Simulation summary

r2SCAN+rVV10 predicts that C9H25NOPbSi2 (space group #2) has a volume of the unit cell (78 atoms) of 756.6 Å³.

r2SCAN meta-GGA gives Ca2TiPt4Ga3 (space group #115) a unit cell volume (Z = 1) of 186.9 Å³ and a volume per atom of 18.69 Å³.

MACE-MPA-0+D3(BJ) (machine-learned potential) gives MgGe3O7 (space group C2) a unit cell volume of 249.0 Å³ and a number of formula units Z of 2.

DFT (PBE) gives Sc2AlN3 (space group #164) a unit cell volume (Z = 2) of 126.2 Å³ and a volume per atom of 10.52 Å³.

r2SCAN meta-GGA predicts that CuGa2AsTe2 (space group #119) has a volume of the conventional unit cell (Z = 2) of 308.8 Å³.

SevenNet-l3i5 (machine-learned potential) predicts that Mn2GeSiAs4 (space group #82) (remark: not the ground state) has a unit cell volume of 378.9 Å³ and a number of formula units Z of 2.

r2SCAN+rVV10 gives Fe6BGe2 (space group #189) a unit cell volume of 101.3 Å³ and a number of formula units Z of 1.

DFT-LDA gives Li2YScS4 (space group P2/m) a conventional cell volume of 142.9 Å³ and a number of atoms in the cell of 8.

MS-B86bl gives V2Co3 (space group I4/mmm) a unit-cell volume of 114.8 Å³ and a number of atoms in the cell of 10.

DFT (PBEsol) predicts that Zr6Au3C4 (space group R-3m) has a unit-cell volume (hexagonal axes, 39 atoms) of 607.6 Å³.

r2SCAN+rVV10 predicts that ordered Hf0.6Ti0.4Se1.4Te0.6 (space group #156) has a cell volume (15 atoms) of 385.3 Å³ and a volume per atom of 25.69 Å³.

DFT (PBE) predicts that NaNdTe2 (space group #166) has a volume of the unit cell (hexagonal axes, Z = 3) of 407.0 Å³.

PET-MAD-S 1.6 (machine-learned potential) predicts that Cs2CuAgPo2 (space group #115) has a volume of the conventional unit cell (6 atoms) of 217.6 Å³.

DFT-LDA predicts that CaZrO3 (space group #156) has a unit cell volume of 60.27 Å³ and a number of atoms in the cell of 5.

DFT (PBEsol) gives ordered ZnSe0.25S0.5Te0.25 (space group #82) a unit cell volume (16 atoms) of 350.3 Å³.

PBEsol+D3(BJ) predicts that CsNC (space group #38) has a cell volume of 139.7 Å³, a number of formula units Z of 2 and a volume per atom of 23.29 Å³.

r2SCAN meta-GGA predicts that K3TcO2F3 (space group #123) has a unit-cell volume of 142.6 Å³ and a number of atoms in the cell of 9.

r2SCAN meta-GGA predicts that MgCo2O4 (space group #160) has a unit cell volume (hexagonal axes) of 401.1 Å³ and a number of formula units Z of 6.

DFT (PBEsol) gives W6ZnSi (space group #200) a volume of the conventional unit cell of 118.7 Å³ and a number of atoms in the cell of 8.

DFT (PBEsol) predicts that LuPd2Ga2 (space group #139) has a unit-cell volume (Z = 2) of 173.3 Å³.

HSE12s gives Au2Ag3 (space group #166) a cell volume (hexagonal axes) of 265.5 Å³ and a number of formula units Z of 3.

PET-OMat-S (machine-learned potential) predicts that CdZn5S3Se3 (space group #8) has a conventional cell volume of 548.0 Å³ and a number of atoms in the cell of 24.

N12 predicts that NaAlI4 (space group #82) has a unit cell volume (Z = 2) of 677.5 Å³.

r2SCANh gives CaHgO2 (space group #166) a cell volume V (hexagonal axes, 12 atoms) of 206.2 Å³.

r2SCAN meta-GGA gives VMoC2 (space group R-3m) a cell volume V (hexagonal axes) of 115.7 Å³ and a number of atoms in the cell of 12.

r2SCAN meta-GGA predicts that Mg2Zn4SeS4Te (space group #143) has a unit cell volume (12 atoms) of 270.4 Å³.

r2SCAN meta-GGA gives K2Ni3O4 (space group #166) a unit cell volume (hexagonal axes) of 393.7 Å³ and a number of atoms in the cell of 27.

DFT (PBEsol) gives ordered Ge0.5Si0.5O2 (space group #4) a cell volume V (12 atoms) of 176.8 Å³.

r2SCAN+rVV10 gives n = 3 Ruddlesden–Popper Sr4Ti3O10 a unit cell volume (34 atoms) of 425.7 Å³ and a volume per atom of 12.52 Å³.

PET-MAD-S 1.6 (machine-learned potential) predicts that ZrTi2N3 (space group #164) has a unit cell volume (6 atoms) of 62.44 Å³.

r2SCAN+rVV10 predicts that NaBiO2 (space group C2/c) has a conventional cell volume (Z = 4) of 240.8 Å³ and a volume per atom of 15.05 Å³.

DFT (PBEsol) gives HfTi2VN4 (space group P3m1) a unit cell volume (8 atoms) of 76.75 Å³.